Computed values

Q: What does HSE06+D3 give for YTaF$_{8}$ [P2$_{1}$, #4]?
A: The unit cell volume is 342.4 Å³ and the number of formula units Z is 2.

Task: estimate the LDA result for spinel cadmium aluminum sulfide.
Answer: unit cell volume (Z = 8) 1055 Å³

Q: What does r2SCAN give for NaCuNb2S4 [P63mc]?
A: The unit cell volume (Z = 2) is 274.7 Å³.

Task: estimate the r2SCAN result for PtCdAg$_{2}$ [P$\bar{6}$m2, #187].
Answer: cell volume (Z = 1) 68.84 Å³ and volume per atom 17.21 Å³

Task: estimate the r2SCAN result for CuIn3Sb2Te2 [P-4m2].
Answer: unit-cell volume (Z = 1) 262.3 Å³

Q: What does HSE06 give for PdGe2 [Cmce]?
A: The unit cell volume (24 atoms) is 415.0 Å³.

Task: estimate the PBE result for ScAlO3 perovskite [Pnma].
Answer: cell volume 191.1 Å³, number of formula units Z 4 and volume per atom 9.555 Å³

Q: What does HSE06 give for BaGa$_{2}$Se$_{4}$ [Cccm, #66]?
A: The volume of the unit cell is 828.5 Å³ and the number of formula units Z is 4.

Task: estimate the PBEsol result for Rb$_{2}$Cd$_{2}$SbBi [P4mm, #99].
Answer: unit cell volume (6 atoms) 204.7 Å³

Task: estimate the r2SCAN result for B19 WIr.
Answer: unit cell volume 59.50 Å³ and number of atoms in the cell 4

Task: estimate the LDA result for Zr$_{2}$VCN [C2, #5].
Answer: unit-cell volume 254.0 Å³, number of formula units Z 4 and volume per atom 12.70 Å³

Task: estimate the LAK result for LiCaP [P$\bar{6}$2m, #189].
Answer: conventional cell volume (9 atoms) 175.0 Å³ and volume per atom 19.45 Å³

Task: estimate the r2SCAN result for Co$_{2}$Rh$_{2}$Pt [P4$_{1}$2$_{1}$2, #92].
Answer: unit cell volume 263.2 Å³ and number of formula units Z 4

Q: What does PBE+D3 give for MgCdO2 [P4/mmm]?
A: The volume of the unit cell is 47.90 Å³ and the number of formula units Z is 1.

Q: What does EAM (force field) give for TaPt$_{2}$Ni [I4/mmm, #139] (remark: doubtful: it relaxed to a cell whose proportions differ from the given one's by over 8%)?
A: The unit cell volume (Z = 2) is 115.5 Å³.

Task: estimate the PBEsol result for CuGeO$_{3}$ (copper metagermanate) [R3c, #161].
Answer: volume of the conventional unit cell (hexagonal axes) 288.3 Å³ and number of formula units Z 6

Task: estimate the MS-PBEl result for NbAlN2 [P3m1].
Answer: cell volume 48.14 Å³ and number of atoms in the cell 4

Task: estimate the PBEsol result for orthorhombic MnAl$_{6}$.
Answer: unit cell volume 420.3 Å³ and number of atoms in the cell 28

Q: What does HSE06 give for Ba$_{2}$ZrHfO$_{6}$ [P4/mmm, #123]?
A: The unit-cell volume is 146.4 Å³ and the number of formula units Z is 1.

Q: What does PBEsol give for GaAl2B3P6 [P3m1]?
A: The unit cell volume is 188.3 Å³ and the number of atoms in the cell is 12.

Task: estimate the r2SCAN result for Sr$_{2}$MgWO$_{6}$ (strontium magnesium tungstate) [P$\bar{1}$, #2].
Answer: unit-cell volume 123.6 Å³, number of formula units Z 1 and volume per atom 12.36 Å³

Task: estimate the r2SCAN result for Mn$_{3}$STe$_{2}$ [Imm2, #44] (remark: not the ground state).
Answer: cell volume 344.6 Å³, number of atoms in the cell 12 and volume per atom 28.72 Å³

Task: estimate the r2SCAN result for Zn$_{5}$Se$_{4}$S [I$\bar{4}$, #82].
Answer: volume of the conventional unit cell (20 atoms) 441.0 Å³

Q: What does PBE give for Sr$_{2}$OI$_{2}$ [Ibam, #72]?
A: The cell volume is 658.4 Å³ and the number of formula units Z is 4.